Within DFT (r2SCAN), BaCaGa in P4/nmm is found to have a Ba 5p orbital occupancy per atom of 6.0, an E$_{F}$-referenced center of mass of the occupied Ba 5p partial DOS of -14.21 eV, a Ga 4s orbital occupancy per atom of 1.7, an E$_{F}$-referenced center of mass of the occupied Ga 4s partial DOS of -5.51 eV, a Ga 4p orbital occupancy per atom of 3.4 and an E$_{F}$-referenced center of mass of the occupied Ga 4p partial DOS of -0.81 eV.

Within hybrid DFT (HSE06), the Au_In defect in melt-quenched amorphous InGaZnO₄ (remark: this method missed its lab check; a learned potential made the glass; often inside a band) is found to have a standard deviation of the site distribution of vertical levels for the -1 to -2 transition, referenced to the valence band top of 0.41 eV.

Within DFT (r2SCAN), Pt$_{5}$AlSi in P4/mmm is found to have a N(E$_{F}$) of 0.43 per eV per atom.

Tl$_{2}$AgPdF$_{6}$ in I4/m was studied in DFT (r2SCAN), where its N(E$_{F}$) equals 0.13 per eV per atom.